DFT results

crystal & symmetry & theory & formation energy [eV per atom] \\
\hline
Li$_{2}$AuBi & Cmcm & PET-OMat-S (machine-learned potential) & -0.42 \\
tetragonal LaRhIrGe2 & I-4m2 & r2SCAN meta-GGA & -0.92 \\
LiAlF$_{4}$ (lithium tetrafluoroaluminate) & C2/c & r2SCAN meta-GGA & -3.64 \\
K$_{3}$HgNp$_{2}$O$_{9}$ & P$\bar{3}$m1 & r2SCAN meta-GGA & -2.31 \\
Ta$_{2}$MoPd$_{9}$ & P4/mmm & SevenNet-l3i5 (machine-learned potential) & -0.28 \\
Hf$_{2}$Ti$_{3}$C$_{4}$ & C2/m & r2SCAN meta-GGA & -0.94 \\
LiPu(HF2)2F2 & P21/c & r2SCAN meta-GGA & -2.90 \\
BaMg$_{30}$NiO$_{32}$ & P4/mmm & r2SCAN+U & -2.90 \\